First-principles data

According to r2SCAN+U, Na6Co(SO4)4·4H2O (P-1) has an electron density of states mass of 16 m_e, an effective density of conduction states at 300 K of 1.5e+21 per cm³, a distance to the next conduction band of its spin of 0.98 eV, a distance to the conduction bottom of the other spin of 1.47 eV, a hole density of states mass of 20 m_e and an effective density of valence states at 300 K of 2.2e+21 per cm³. According to r2SCAN, Cs3TiOF5 (I4mm) has an electron density of states mass of 9.9 m_e, an effective density of conduction states at 300 K of 7.8e+20 per cm³, a distance to the next conduction band of 0.66 eV, a hole mass of 3.8 m_e, a hole density of states mass of 17 m_e and an effective density of valence states at 300 K of 1.7e+21 per cm³. According to r2SCAN+rVV10, CaAgScTe3 (C2/m) has an electron density of states mass of 0.50 m_e, an effective density of conduction states at 300 K of 9e+18 per cm³, a distance to the next conduction band of 0.43 eV, a hole mass of 0.34 m_e, a hole density of states mass of 0.51 m_e and an effective density of valence states at 300 K of 9.2e+18 per cm³. According to r2SCAN+rVV10, CsKSrI4 (I4mm) has an electron density of states mass of 0.41 m_e, an effective density of conduction states at 300 K of 6.5e+18 per cm³, a distance to the next conduction band of 0.01 eV, a hole mass of 2.8 m_e, a hole density of states mass of 3.9 m_e and an effective density of valence states at 300 K of 2e+20 per cm³. According to r2SCAN, NaLi2Sb (Fm-3m) has an electron density of states mass of 0.63 m_e, an effective density of conduction states at 300 K of 1.3e+19 per cm³, a distance to the next conduction band of 1.64 eV, a hole mass of 0.43 m_e, a hole density of states mass of 1.5 m_e and an effective density of valence states at 300 K of 4.8e+19 per cm³. According to r2SCAN, BaSrZn2O2Te2 (P3m1) has an electron density of states mass of 0.23 m_e, an effective density of conduction states at 300 K of 2.7e+18 per cm³, a distance to the next conduction band of 0.22 eV, a hole mass of 0.75 m_e, a hole density of states mass of 1.6 m_e and an effective density of valence states at 300 K of 5e+19 per cm³. At the r2SCAN+rVV10 level, ZnS2O6Cl2 (P-3) shows an electron density of states mass of 1.2 m_e, an effective density of conduction states at 300 K of 3.5e+19 per cm³, a distance to the next conduction band of 0.69 eV, a hole mass of 4.0 m_e, a hole density of states mass of 13 m_e and an effective density of valence states at 300 K of 1.1e+21 per cm³. At the r2SCAN+rVV10 level, Mg4MnSe5 (I-4) shows an electron density of states mass of 0.25 m_e, an effective density of conduction states at 300 K of 3.1e+18 per cm³, a distance to the next conduction band of its spin of 0.42 eV, a hole mass of 2.4 m_e, a hole density of states mass of 3.9 m_e and an effective density of valence states at 300 K of 1.9e+20 per cm³. At the r2SCAN+rVV10 level, 2H-VS2 shows an electron density of states mass of 7.6 m_e, an effective density of conduction states at 300 K of 5.2e+20 per cm³, a distance to the next conduction band of its spin of 0.60 eV, a hole mass of 1.2 m_e, a hole density of states mass of 1.2 m_e and an effective density of valence states at 300 K of 3.5e+19 per cm³. According to r2SCAN+rVV10, C17H17NO5 (P-1) has an electron density of states mass of 5.6 m_e, an effective density of conduction states at 300 K of 3.3e+20 per cm³, a distance to the next conduction band of 0.23 eV, a hole density of states mass of 15 m_e, an effective density of valence states at 300 K of 1.4e+21 per cm³ and a distance to the next valence band of 0.00 eV. At the r2SCAN+rVV10 level, NaCu3TiTe4 (P-43m) shows an electron density of states mass of 3.9 m_e, an effective density of conduction states at 300 K of 2e+20 per cm³, a distance to the next conduction band of 0.14 eV, a hole mass of 0.66 m_e, a hole density of states mass of 1.6 m_e and an effective density of valence states at 300 K of 5e+19 per cm³. According to r2SCAN, Mg2Pt3O8 (R-3m) has an electron density of states mass of 3.1 m_e, an effective density of conduction states at 300 K of 1.4e+20 per cm³, a distance to the next conduction band of 0.38 eV, a hole mass of 2.7 m_e, a hole density of states mass of 8.6 m_e and an effective density of valence states at 300 K of 6.3e+20 per cm³.